compound & space group & functional & result \\
\hline
indium aluminum arsenide (In$_4$AlAs$_5$) & I$\bar{4}$ & PBE0 & cell volume 541.2 Å³; number of formula units Z 2 \\
K$_2$PtBr$_4$ (potassium tetrabromoplatinate) & P4/mmm & r²SCAN & unit-cell volume 238.1 Å³; number of formula units Z 1 \\
GeHf$_5$N$_8$ & Pm & PBE & unit cell volume (Z = 1) 216.9 Å³ \\
LaY2InC & P4/mmm & r²SCAN & volume of the conventional unit cell (5 atoms) 128.5 Å³ \\